Simulation summary

Within r²SCAN+rVV10, anti-K2NiF4-type Bi$_{2}$Ca$_{4}$O is found to have a volume of the conventional unit cell (14 atoms) of 365.2 Å³ and a volume per atom of 26.08 Å³. Zn2ScPd2 in C2/m was studied in HSE06, where its volume of the conventional unit cell (10 atoms) equals 160.8 Å³. PdHfGe in No. 216 was studied in r2SCAN, where its volume of the conventional unit cell equals 226.9 Å³ and its number of formula units Z equals 4. TiNbRu2 in P4/mmm was studied in HSE12, where its volume of the conventional unit cell (4 atoms) equals 59.37 Å³. Within r2SCAN, NaLi2AlF6 in R3 is found to have a volume of the conventional unit cell (hexagonal axes) of 306.9 Å³ and a number of formula units Z of 3. Within HSE06+D3(BJ), C$_{18}$H$_{12}$AuS$_{12}$ in No. 2 is found to have a volume of the conventional unit cell of 540.1 Å³ and a number of atoms in the cell of 43. Cu$_{3}$NbTi$_{4}$ in No. 123 was studied in MACE-MPA-0 (machine-learned potential) (remark: doubtful: it relaxed to a cell whose proportions differ from the given one's by over 8%), where its volume of the conventional unit cell equals 122.8 Å³ and its number of formula units Z equals 1. Within PBEsol, In$_{4}$BP$_{5}$ in No. 119 is found to have a volume of the conventional unit cell (20 atoms) of 443.4 Å³. AuIrGe$_{2}$ in No. 31 was studied in PET-OMat-S (machine-learned potential), where its volume of the conventional unit cell (Z = 2) equals 138.9 Å³ and its volume per atom equals 17.37 Å³. rock-salt CdSe was studied in PBEsol, where its volume of the conventional unit cell (Z = 4) equals 179.0 Å³. Within r²SCAN+rVV10, BaCd2AuZn in I4mm is found to have a volume of the conventional unit cell (Z = 2) of 247.8 Å³ and a volume per atom of 24.78 Å³. Within r2SCAN, KYGeS4 in P21 is found to have a volume of the conventional unit cell of 358.3 Å³ and a number of atoms in the cell of 14. Li2ZrF6 in P-31m was studied in TM, where its volume of the conventional unit cell (Z = 1) equals 97.08 Å³ and its volume per atom equals 10.79 Å³. Within r²SCAN+rVV10, LaGeS3 in P21/c is found to have a volume of the conventional unit cell (Z = 4) of 472.6 Å³ and a volume per atom of 23.63 Å³. Pt$_{4}$Rh$_{3}$ in No. 71 was studied in r2SCAN, where its volume of the conventional unit cell equals 205.2 Å³ and its number of atoms in the cell equals 14. Within PET-OMat-S (machine-learned potential), WCoSr$_{2}$S$_{6}$ in No. 225 is found to have a volume of the conventional unit cell of 840.3 Å³, a number of formula units Z of 4 and a volume per atom of 21.01 Å³. SnCuAg in No. 139 was studied in r2SCAN, where its volume of the conventional unit cell equals 221.1 Å³, its number of formula units Z equals 4 and its volume per atom equals 18.43 Å³. Y$_{2}$LiNaO$_{4}$ in No. 51 was studied in r2SCAN, where its volume of the conventional unit cell equals 209.8 Å³ and its number of formula units Z equals 2. Within r2SCAN, BiNa$_{2}$Cs in No. 59 is found to have a volume of the conventional unit cell of 329.8 Å³ and a number of formula units Z of 2. antifluorite Mg$_{2}$C was studied in r²SCAN+rVV10, where its volume of the conventional unit cell (Z = 4) equals 158.6 Å³. Within LDA, CuRh$_{2}$Ir$_{2}$ in No. 8 is found to have a volume of the conventional unit cell (10 atoms) of 131.1 Å³ and a volume per atom of 13.11 Å³. RhPd4 in I4/m was studied in r2SCAN, where its volume of the conventional unit cell equals 148.1 Å³ and its number of atoms in the cell equals 10. PrRbO$_{2}$ in No. 166 was studied in r2SCAN, where its volume of the conventional unit cell (hexagonal axes) equals 231.5 Å³, its number of atoms in the cell equals 12 and its volume per atom equals 19.29 Å³. Within HSEsol, ZnNi2In in P4/mmm is found to have a volume of the conventional unit cell of 52.33 Å³, a number of formula units Z of 1 and a volume per atom of 13.08 Å³. Within LDA, GeSi$_{2}$O$_{6}$ in No. 5 is found to have a volume of the conventional unit cell of 217.8 Å³, a number of formula units Z of 2 and a volume per atom of 12.10 Å³. Within r²SCAN+rVV10, IrCr$_{2}$Se$_{5}$ in No. 12 is found to have a volume of the conventional unit cell of 631.4 Å³, a number of atoms in the cell of 32 and a volume per atom of 19.73 Å³. Within r2SCAN, chalcopyrite ZnSiP$_{2}$ is found to have a volume of the conventional unit cell of 302.6 Å³ and a number of formula units Z of 4. Within rVV10, Te$_{2}$AsPS in No. 12 is found to have a volume of the conventional unit cell of 515.0 Å³ and a number of atoms in the cell of 20. Within PET-MAD-S 1.6+D3(BJ) (machine-learned potential), AlBNP in No. 156 is found to have a volume of the conventional unit cell (4 atoms) of 45.39 Å³ and a volume per atom of 11.35 Å³. Within PBEsol, WSiGe in No. 59 is found to have a volume of the conventional unit cell (Z = 4) of 170.0 Å³ and a volume per atom of 14.17 Å³. TaCu$_{2}$RbSe$_{4}$ in No. 40 was studied in r2SCAN, where its volume of the conventional unit cell (32 atoms) equals 865.3 Å³ and its volume per atom equals 27.04 Å³. In4PAs2Sb in P-4m2 was studied in GFN1-xTB (tight binding), where its volume of the conventional unit cell equals 233.3 Å³, its number of formula units Z equals 1 and its volume per atom equals 29.16 Å³.